DFT results

At the PBEsol + SOC level, Y₃HfN₄ (#65) shows a phonon cutoff energy of 73 meV.

At the PBEsol + SOC level, BaZnIn₂Sn (#107) shows a phonon cutoff energy of 23 meV.

According to DFT-r2SCAN, Sr₃Ir₄Ga₄ (#217) has a phonon cutoff energy of 33 meV.

According to PBEsol + SOC, Zr₅CSb₃ (#193) has a phonon cutoff energy of 77 meV.

At the DFT-r2SCAN level, Mg₂Cu₃Si (#194) shows a phonon cutoff energy of 46 meV.

According to DFT-r2SCAN, Pd15P2 (R-3) has a phonon cutoff energy of 50 meV.

At the DFT-r2SCAN level, C15b MgCu₄Sn shows a phonon cutoff energy of 39 meV.

According to PBEsol + SOC, ScTeS (#63) has a phonon cutoff energy of 38 meV.

At the DFT-r2SCAN level, LaRu₂Al₂B (#123) shows a phonon cutoff energy of 84 meV.

At the PBEsol on HSE06 bands level, conduction electrons in ordered ZnTe₀.₂₅Se₀.₇₅ (#215) shows a phonon cutoff energy of 30 meV.

At the DFT-r2SCAN level, antiperovskite Lu₃InN shows a phonon cutoff energy of 60 meV.

At the DFT-r2SCAN level, anticotunnite magnesium silicide shows a phonon cutoff energy of 44 meV.